Crystal; Symmetry; System; Method; Average electron effective mass [m₀]
Ge3Sb4O12; I-43d; -; DFT (r2SCAN); 1.50
In3GaS4Te2; P1; -; DFT-PBEsol; 0.18
C17H16O3; P21; -; r2SCAN+rVV10; 2.50
AgBi2PO6; P2/m; -; mBJ; 1.65
HgIn2SnI4; C2/m; -; DFT (r2SCAN); 0.32
Ba4AlNbO8; P21/c; -; DFT (r2SCAN); 1.90
Rb2GeBr2I2; I4/mmm; -2% biaxial strain in the (001) plane; hybrid DFT (HSE06); 0.18
RbAgPu2Cl8; P2/m; -; r2SCAN+rVV10; 47.00
Ba4YRu3O12; Cm; -; DFT (r2SCAN); 8.10
Cs3Cr2O8H; C2/c; -; DFT (r2SCAN); 9.20
SrAg2S2; I4/mmm; -; rMGGAC; 0.24
NaFe3O5; Pnnm; -; r2SCAN+U; 3.60